First-principles data

When Pd2Pt3Sb2 in C2/m is calculated with r²SCAN, the average Pd Bader charge is -0.11 e, the average Pt Bader charge is -0.50 e and the average Sb Bader charge is 0.86 e.
When PdCu4 in P4_2/m is calculated with r²SCAN, the average Pd Bader charge is -0.38 e and the average Cu Bader charge is 0.09 e.
We ran r2SCAN+rVV10 on C6H3Br3N2 in Pca21 and found that its average C Bader charge is 0.33 e, its average N Bader charge is -1.24 e and its average Br Bader charge is 0.02 e.
We ran r²SCAN on Mg4PtAu in R-3m and found that its average Mg Bader charge is 1.50 e, its average Pt Bader charge is -3.27 e and its average Au Bader charge is -2.75 e.
When Ba2Pd6CuGe in C2/m is calculated with r²SCAN, the average Ba Bader charge is 1.31 e, the average Pd Bader charge is -0.47 e, the average Cu Bader charge is -0.05 e and the average Ge Bader charge is 0.28 e.
When BaCaAu2 in P4/mmm is calculated with r²SCAN, the average Ba Bader charge is 1.19 e, the average Ca Bader charge is 1.40 e and the average Au Bader charge is -1.30 e.
We ran r2SCAN+U on Sr4CoSbO8 in Cmmm and found that its average Sr Bader charge is 1.60 e, its average Co Bader charge is 1.74 e, its average Sb Bader charge is 3.03 e and its average O Bader charge is -1.40 e.
When SrCa2Mg3 in P4/mmm is calculated with r²SCAN, the average Sr Bader charge is 1.14 e, the average Ca Bader charge is 1.20 e and the average Mg Bader charge is -1.18 e.